{"compound": "Zr2CuSb3", "space_group": "P-4m2", "method": "r²SCAN", "net moment per formula unit [μB]": 0.00}
{"compound": "TiFeGa", "space_group": "#107", "method": "rSCAN", "remark": "doubtful; another spin order may be lower", "net moment per formula unit [μB]": 0.83}
{"compound": "Sr2YCu2CoO7", "space_group": "Fmmm", "method": "r2SCAN+U", "net moment per formula unit [μB]": 4.00}
{"compound": "iron(II) selenide", "space_group": "#194", "method": "rev-vdW-DF2", "remark": "other calculations of this phase find no net moment", "net moment per formula unit [μB]": 1.97}
{"compound": "CrBO4", "space_group": "#82", "method": "GGA-PBEsol", "remark": "another spin order may be lower", "net moment per formula unit [μB]": 1.00}
{"compound": "MgNb2MoB4", "space_group": "#156", "method": "r²SCAN", "net moment per formula unit [μB]": 0.00}
{"compound": "Mn10AlSi9N20", "space_group": "I-4", "method": "r²SCAN", "net moment per formula unit [μB]": 0.25}
{"compound": "NaTi2VO6", "space_group": "#11", "method": "r2SCAN+rVV10", "net moment per formula unit [μB]": 0.00}
{"compound": "V2MoO7", "space_group": "#2", "method": "r2SCAN+U+rVV10", "net moment per formula unit [μB]": 0.00}
{"compound": "Ca2AgH6", "space_group": "#139", "method": "r²SCAN", "net moment per formula unit [μB]": 0.00}
{"compound": "Y6NiAl2", "space_group": "#189", "method": "r²SCAN", "net moment per formula unit [μB]": 3.02}
{"compound": "TiNbC", "space_group": "#74", "method": "r²SCAN", "net moment per formula unit [μB]": 0.00}